Calculated properties

At the r2SCAN+rVV10 level, CuSeS3 (space group P3m1) shows a volume per atom of 19.8 Å3/atom.
At the vdW-DF-C09 level, Cu2Rh (space group P-3m1) shows an electronic density of states near the Fermi level (within about 0.2 eV) of 0.844 states/eV per atom, a mean magnitude of the group velocity on the Fermi surface of 3.666 10⁵ m/s, an isotropically averaged Drude plasma energy of 6.691 eV, an intraband plasma energy for polarisation parallel to the basal plane of 6.899 eV, a c-axis unscreened plasma energy of 6.255 eV and a product of resistivity and electron mean free path, averaged over directions of 7.128 10⁻¹⁶ Ω m².
According to DFT (r2SCAN), Ga2Au2AgBa (space group P-3m1) has a partial DOS of Ba 5d states at EF per eV and Ba atom of 0.43, a partial DOS of Ag 4d states at EF per eV and Ag atom of 0.054, a partial DOS of Au 5d states at EF per eV and Au atom of 0.094, a partial DOS of Ga 4s states at EF per eV and Ga atom of 0.067 and a partial DOS of Ga 4p states at EF per eV and Ga atom of 0.59.
At the r2SCAN+rVV10 with HSE06 band edges level, the P_{S} defect in CdS (space group P6_3mc) (site 2a at 0 0 0.19, in the growth that favours it most) shows a defect formation energy E^f for a mid-gap Fermi level of 1.19 eV.
According to hybrid DFT (HSE06), MnSrGe (space group P4/nmm) has a calculated band gap of 0.26 eV.
At the PET-OMAD-S (machine-learned potential) level, PdGe (space group P2_13) (at 5 GPa) shows a min. optical phonon freq. at Γ (imag. as negative) of 64.50 cm-1.
According to r2SCAN+SOC, electron transport in delafossite ScAgO2 has a maximum S²σ/τ at 300 K of 4.7 ×10¹⁰ W/(m K² s), a maximum S²σ/τ at 600 K of 13 ×10¹⁰ W/(m K² s) and a maximum S²σ/τ at 900 K of 34 ×10¹⁰ W/(m K² s).
At the r2SCAN+rVV10 with HSE06 band edges level, the Vac_{Cd} defect in Sn2Cd2AsP3 (space group C2) (in the growth that favours it most) (remark: further charges may be stable) shows a defect formation energy E^f for a mid-gap Fermi level of 2.11 eV.
At the DFT (r2SCAN) level, Pt2Fe3 (space group I4/mmm) shows a magnetization M of 2.03 Bohr magnetons per atom.
According to r2SCAN+rVV10 with HSE06 band edges, Fm-3m ScSb (100) on an I4/mmm Sr3Ti2O7 (001) substrate (remark: this method failed a lab check: a barrier's change between two metals on one substrate) has an electron barrier height of 0.24 eV and a hole barrier height of 3.21 eV.
According to r2SCAN+rVV10, PrHBr2 (space group R3m) (remark: 4f levels left out) has a distance to the convex hull of 0.0 meV atom⁻¹ and a ρ of 5.10 g cm⁻³.
At the r2SCAN+rVV10 level, AlKCs2Sb2 (space group Ibam) shows an electron occupation of the 5p subshell per cesium atom of 6.0, a VBM-referenced center of mass of the occupied Cs 5p partial DOS of -9.72 eV, an electron occupation of the 3p subshell per potassium atom of 6.0, a VBM-referenced center of mass of the occupied K 3p partial DOS of -14.82 eV, an electron occupation of the 3p subshell per aluminum atom of 2.0 and an electron occupation of the 5s subshell per antimony atom of 1.6.
According to r2SCAN and r2SCAN+rVV10, C10H10BaO8S2 (space group C2/c) has a static dielectric constant κ of 5.7.
According to r2SCAN+rVV10 shifted to the HSE06 gap, CsKGeBr4 (space group I4mm) has a calculated onset–gap separation (E_onset − E_gap) of 0.00 eV, a linear absorption coefficient (direct transitions, 589 nm) of 11 per μm and an ideal PCE at 0.5 μm absorber thickness (direct transitions only) of 29.3 %.
At the r2SCAN+rVV10 level, GaSc3O (space group Pm-3m) shows a magnetization M of 0.00 Bohr magnetons per atom.
At the r2SCAN+rVV10 level, KNa2SmI6 (space group R3) shows an E_f of -1.56 eV/atom.
At the DD-RSH-CAM level, the Vac_{Ta} defect in double perovskite TaInSr2O6 shows an acceptor ionization energy (0/-1) of 2.69 eV, a trap depth Ec − Et (0/-1) of 4.55 eV, a trap level Et − Ev (-1/-5) of 3.35 eV and a trap depth Ec − Et (-1/-5) of 3.90 eV.
At the r2SCAN+SOC level, electron transport in AlLa3O6 (space group Cmc2_1) shows a maximum S²σ/τ at 300 K of 6.7 ×10¹⁰ W/(m K² s), a maximum S²σ/τ at 600 K of 11 ×10¹⁰ W/(m K² s) and a maximum S²σ/τ at 900 K of 12 ×10¹⁰ W/(m K² s).
In the lab, MgCO3 (R-3c) shows a cohesive energy of 2707.7 kJ/mol, or 5.6127 eV per atom (298 K) and a density of 3 g/cm³ (magnesite). At the DFT (r2SCAN) level, calcite-type MgCO3 shows a distance to the convex hull of 0.0 meV atom⁻¹, a cohesive energy per atom of 5.78 eV/atom and a ρ of 3.02 g cm⁻³.
According to SCAN+rVV10, Al6Cu (space group C2/m) (at 15 GPa) has a calculated band gap of 0.00 eV.
At the r2SCAN shifted to the HSE06 gap level, Ra2PuAmO6 (space group Fm-3m) shows a long-wavelength limit of the optical refractive index n∞ of 3.09, an ε_inf of 9.57, a photon energy at which the direct absorption coefficient reaches 1 μm⁻¹ of 1.47 eV, a calculated onset–gap separation (E_onset − E_gap) of 0.19 eV and a photon energy at which the direct absorption coefficient reaches 10 μm⁻¹ of 1.54 eV.
At the DFT (r2SCAN) level, Zn2Ac (space group Imma) shows a volume per atom of 24.3 Å3/atom.
At the r2SCAN+SOC level, the Ge_{Sb} defect in Pd2ZrSb (space group P6_3/mmc) (1 in 8) shows an electronic density of states near the Fermi level (within about 0.4 eV) of 0.510 states/eV per atom.
According to DFT (r2SCAN), ZnTe6O13 (space group R-3) (at 300 K) has a size of cubic forces relative to harmonic forces in per cent for classical thermal motion of 14, a percentage share of four-phonon interactions in the scattering of heat-conducting phonons of 16 and a wave-like tunneling share of κL in percent of 39.